hafnium monosilicide (Cmmm) by DFT-PBEsol => conventional cell volume (Z = 2) 67.74 Å³
YSc2In2N5 (Immm) by DFT-PBEsol => cell volume V (Z = 2) 248.1 Å³, volume per atom 12.41 Å³
TaRh5 (Cmmm) by DFT-PBEsol => volume of the conventional unit cell 168.4 Å³, number of atoms in the cell 12, volume per atom 14.03 Å³
CdAsP (P4₃2₁2) by DFT-r2SCAN => cell volume V (Z = 8) 612.2 Å³, volume per atom 25.51 Å³
CaAuLiGe2 (I-4m2) by DFT-PBEsol => cell volume (Z = 2) 189.0 Å³, volume per atom 18.90 Å³
ordered W₀.₅Mo₀.₅SSe (P6̄m2) by PET-OMAD-S+D3(BJ) (machine-learned potential) => cell volume V (6 atoms) 105.4 Å³
Cs3CoBr5 (I4/mcm) by DFT (LDA) => volume of the conventional unit cell 1258 Å³, number of atoms in the cell 36, volume per atom 34.94 Å³
Ta₃Al₃C₅ (tantalum aluminum carbide) (P6₃/mmc) by SevenNet-0 (machine-learned potential) => conventional cell volume 252.5 Å³, number of formula units Z 2
Sc2InN (P63/mmc) by r2SCAN+rVV10 => cell volume V (Z = 2) 135.9 Å³
Ca2Au6Ge3 (R-3c) by DFT-r2SCAN => conventional cell volume (hexagonal axes, 66 atoms) 1333 Å³
Ca₄Pt₄Si₃ (calcium platinum silicide) (C2/c) by DFT-r2SCAN => conventional cell volume (44 atoms) 869.9 Å³
LuAP (Imma) by DFT-HSE06 => volume of the unit cell 198.6 Å³, number of formula units Z 4
Hf₃ZrC₂Te₂ (P3m1) by DFT-HSE06 => unit cell volume 140.5 Å³, number of formula units Z 1
Ni₃Fe₄(PO₄)₆ (P1̄) by r2SCAN+U => volume of the unit cell (Z = 1) 404.0 Å³, volume per atom 10.92 Å³
PdTe₃ (palladium telluride) (P3̄m1) by r2SCAN+rVV10 => unit-cell volume 313.8 Å³, number of atoms in the cell 12
Fe-Cu compound FeCu (P4/mmm) by EAM (force field) => unit cell volume 23.98 Å³, number of formula units Z 1, volume per atom 11.99 Å³
FeCo2Ni (P4/mmm) by DFT-r2SCAN => unit cell volume (Z = 1) 43.81 Å³, volume per atom 10.95 Å³
Lu₂O₂Te (P3̄m1) by DFT-r2SCAN => unit-cell volume (5 atoms) 89.17 Å³
U₅ON₃ (P3m1) by DFT-r2SCAN => volume of the unit cell 135.4 Å³, number of formula units Z 1, volume per atom 15.04 Å³
Ta₃V₃Ni₁₆Si₇ (tantalum vanadium nickel silicide) (Fmm2) by DFT-r2SCAN => volume of the conventional unit cell (116 atoms) 1354 Å³
HfZr₃Pd₄Ge₄ (hafnium zirconium palladium germanide) (Pm) by PET-OMat-S+D3(BJ) (machine-learned potential) => unit cell volume 200.6 Å³, number of formula units Z 1, volume per atom 16.72 Å³
Al-Cu compound AlCu₅ (P2/m) by EAM (force field) => cell volume 75.87 Å³, number of atoms in the cell 6
Y3BiN2 (P63/mmc) by DFT-r2SCAN => volume of the unit cell 227.5 Å³, number of atoms in the cell 12
radium fluoride (P4/nmm) by r2SCAN0 => cell volume V (6 atoms) 117.4 Å³, volume per atom 19.56 Å³
Ba₃ThSe₇ (barium thorium selenide) (Imm2) by DFT-r2SCAN => unit cell volume 707.3 Å³, number of atoms in the cell 22, volume per atom 32.15 Å³
MnIr2O5 (C2/m) by r2SCAN+U => volume of the conventional unit cell (96 atoms) 1067 Å³, volume per atom 11.11 Å³
Ni₃AgN (nickel silver nitride) (Pm3̄m) by PET-OMat-S (machine-learned potential) => volume of the unit cell 55.73 Å³, number of atoms in the cell 5
B2 YRh (Pm3̄m) by PET-OMAD-S (machine-learned potential) => conventional cell volume 38.61 Å³, number of formula units Z 1
RbZr₅N₆ (rubidium zirconium nitride) (P3̄m1) by DFT-r2SCAN => volume of the unit cell (12 atoms) 160.9 Å³
Al3In3Ga2P6As2 (P1) by PET-OMat-S (machine-learned potential) => unit cell volume 376.0 Å³, number of atoms in the cell 16, volume per atom 23.50 Å³
cadmium metasilicate (R3̄c) by BLYP+D3(BJ) => cell volume V (hexagonal axes) 285.4 Å³, number of atoms in the cell 30
In₂Al₂GaP₄As (Imm2) by PET-OMAD-S (machine-learned potential) => volume of the unit cell 453.7 Å³, number of formula units Z 2, volume per atom 22.68 Å³